Experimentally, CoF2 (P42/mnm) has a shear modulus of 39.22 GPa (rutile, 298 K, Hill average from single-crystal elastic constants, resonance) and a Poisson's ratio of 0.347 (rutile, 298 K, Hill average from single-crystal elastic constants, ultrasonic pulse). With vdW-DF-cx, we obtain for rutile-type CoF₂ a shear modulus (isotropic average) of 34.9 GPa, an isotropic Young's modulus of 94.7 GPa, an orientation-averaged Poisson's ratio of 0.357, a C11 of 124 GPa, a C12 of 99.4 GPa and a C13 of 91.3 GPa.
With r²SCAN, we obtain for Li4CrO5 [C2/c] a m_e* of 7.90 m_e.